Calculated properties

N$_5$Ti$_4$W in I4/mmm / r²SCAN / theoretical density 7.654 g/cm^3 / mean nearest-neighbour distance 2.115 Å / length of lattice vector a 3.013 Å / c-axis lattice parameter 21.29 Å / ⟨d⟩ from the W site to its 6 NNs 2.141 Å